Calculated properties

Mn4Pd3Ni (space group I4/mmm) / rVV10 / orbital moment of the most magnetic element: 0.018 μB / Poisson's ratio (Hill average): 0.358 / longitudinal speed of sound in a polycrystal: 4.774 km/s / transverse speed of sound in a polycrystal: 2.248 km/s / elastic Debye temperature: 307.4 K